Simulation summary

| crystal | space group | system | theory | room-temperature width of the acceptor's emission band [eV] | defect's Huang-Rhys factor |
|---|---|---|---|---|---|
| AgCdBeBS4 | I-4, #82 | Pd substitutional on Ag (Pd_Ag) | the study of a defect (r2SCAN+rVV10, along one configuration coordinate) | 0.37 | 14.7 |